Computed values

r2SCAN predicts that DyRh3Si2 (P6/mmm, hexagonal) (remark: metallic, and in good metals electrons carry most of the heat) has a bulk over shear modulus of 1.74, a longitudinal sound speed of 6.07 km/s, a transverse sound speed of 3.47 km/s, a mean sound speed of 3.85 km/s, a Debye temperature of 457 K and a minimum lattice thermal conductivity of 1.1 W/(m K). r2SCAN predicts that BaO5RhSr2 (Immm, orthorhombic) has a bulk over shear modulus of 1.94, a longitudinal sound speed of 5.74 km/s, a transverse sound speed of 3.17 km/s, a mean sound speed of 3.54 km/s, a Debye temperature of 426 K and a minimum lattice thermal conductivity of 1.1 W/(m K). r2SCAN predicts that rubidium dichromate (Rb2Cr2O7) (C2/c, monoclinic) has a bulk over shear modulus of 2.18, a longitudinal sound speed of 3.12 km/s, a transverse sound speed of 1.66 km/s, a mean sound speed of 1.86 km/s, a Debye temperature of 212 K and a minimum lattice thermal conductivity of 0.53 W/(m K). r2SCAN gives HfZrFe2Ir2Al2 (P-4m2) a bulk over shear modulus of 1.72, a longitudinal sound speed of 5.67 km/s, a transverse sound speed of 3.25 km/s, a mean sound speed of 3.61 km/s, a Debye temperature of 439 K and a minimum lattice thermal conductivity of 1.1 W/(m K).